Simulation summary

compound; symmetry; system; functional; remark; result
Hf2RuRh; Fm-3m, No. 225; -; r2SCAN meta-GGA; -; "bare intraband plasma frequency ħω_p 5.44 eV; first (lowest) plasmon energy 12.36 eV; solar absorptance of an opaque sample 44 %; T_lum (film thickness 10 nm) 36 %; average imaginary part of the interband relative permittivity (800–2500 nm) 25"
KGeH2; P1, No. 1; -; r2SCAN meta-GGA; -; "effective mass of holes in a direction inclined at 11° to [111] 0.62 m_0; effective hole mass along a direction 16° from the a axis 3.1 m_0; effective mass of holes in a direction inclined at 6° to [01−1] 4.5 m_0"
SrLa2SnC; P4/mmm, No. 123; -; r2SCAN meta-GGA; -; ΔEf -0.5 eV/atom
BeCN2; I-4m2; Sc on Be's site; HSE06 hybrid DFT; -; "(+/0) CTL above the VBM 3.14 eV; donor ionization energy (+/0) 1.87 eV; acceptor ionization energy (0/-) 3.55 eV; (0/-) CTL below the CBM 1.46 eV"
CoAu3Al6; P3m1, No. 156; -; r2SCAN meta-GGA; -; "ε″ (interband, 3 eV) 20; ε″ (interband, 5 eV) 7.8"
Mg2SiGeP3Bi; P1; -; PET-OMat-S (machine-learned potential); -; "shear modulus (VRH average) 25.48 GPa; modulus of elasticity (Hill average) 65.99 GPa; highest phonon frequency at q = 0 for the cell used in the calculation 433.8 1/cm; ν_VRH 0.295; longitudinal acoustic velocity (polycrystalline average) 4.781 km/s; transverse sound velocity vt of the polycrystalline aggregate 2.577 km/s"
AuCu3-type PrSn3; -; -; r2SCAN meta-GGA; -; electronic density of states at the Fermi level N(EF) 0.64 per eV per atom
tetraarsenic trisulfide; P2_1/m, No. 11; -; r2SCAN+rVV10; -; ΔEf -0.1 eV/atom
Sb substituting for Si at the C54-TiSi2(010)/Si(001) interface; -; 0.67 × 10¹⁴ atoms per square centimeter; r2SCAN meta-GGA; "the contact is strongly strained; the reference site may not be converged; an idealized interface; this method failed its lab check"; "segregation energy from bulk Si -0.85 eV; energy change on moving the dopant from bulk C54-phase TiSi2 to the interface -0.46 eV"
diholmium triselenide; Fddd, No. 70; at T = 300 K; r2SCAN+rVV10; -; "cubic-to-harmonic force ratio in percent at classical thermal displacements 18; percentage of the inverse lifetime of heat-carrying phonons due to four-phonon collisions 4; Wigner coherence term as a percentage of total κL 6"
Pd2CrTe6; C2/m, No. 12; -; r2SCAN+rVV10; -; "average Bader charge of Pd -0.16 e; average Bader charge of Cr 0.97 e; average Bader charge of Te -0.11 e"
MnRhAs; P-62m; (0001) surface, ending in Rh3As2 over Mn3As and, on the other side, ending in Mn3As over Rh3As2; r2SCAN meta-GGA; -; "avg. surface energy γs 1.32 J m⁻²; mean tensile surface stress τ (in-plane average) 1.1 N/m"
NbWC2; Pmc21; 2 + 2 superlattice; GGA-PBEsol; -; volume 11 Å³/atom
RhCo4; I4/m; -; PBEsol+DMFT; -; "largest persistent d-electron local moment in the paramagnet 0.693 μB; largest unscreened (instantaneous) d-shell local moment 1.622 μB; ratio of the quasiparticle effective mass to the band mass 2.066"
C24H24N2O8; P-1, No. 2; -; r2SCAN+rVV10; -; volume 9 Å³/atom
ZrAg3S4; P-43m, No. 215; -; r2SCAN meta-GGA; -; ΔEf -0.6 eV/atom